Simulation summary

Task: estimate the r2SCAN result for Ta₃GaN (Cmcm).
Answer: total spin moment per formula unit 0.00 μB

Q: What does r2SCAN give for LuMgCu₄ (F-43m)?
A: The total magnetic moment per formula unit is 0.00 μB.

Q: What does r2SCAN give for NaIrTe₂ (R-3m)?
A: The total magnetic moment is 0.00 μB per formula unit.

Q: What does r2SCAN+rVV10 give for NaMg4(AsO4)3 (I-42d)?
A: The magnetic moment is 0.00 μB/formula unit.